| Compound | Space group | Case | Theory | Migration energy for three-dimensional diffusion [eV] |
|---|---|---|---|---|
| LuMn4P2 | P42/mnm | vacancy-mediated Mn self-diffusion, path: the easiest that leads in all three directions | r²SCAN on a learned potential's paths | 1.30 |